cubic LuInF6 in Fm-3m, No. 225 / r2SCAN / computed band gap 5.7 eV
Cu2ZnHfS4 in I-42m / HSE06 / computed band gap 2.4 eV
monoclinic TlTaO2F2 in P2_1/c, No. 14 / HSE06 / computed band gap 4.7 eV
trigonal Rb2MgMnH6 in P-3m1, No. 164 / HSE06 / computed band gap 2.7 eV